We ran r2SCAN on TaNb2B4 (Immm) and found that its resistivity at 300 K of a square wire 8 nm wide in r2SCAN is 19.0 μΩ cm.